{"compound": "C2H2Cl2Cu2N3", "space_group": "Pnna, #52", "method": "r²SCAN+rVV10", "EFG V_zz (C) [×10²¹ V/m²]": -2.12, "EFG asymmetry (C)": 0.41, "EFG V_zz (H) [×10²¹ V/m²]": 2.90, "EFG asymmetry (H)": 0.09, "H quadrupolar coupling constant C_Q (absolute value) [MHz]": 0.201, "highest ν_NQR(H) [MHz]": 0.155}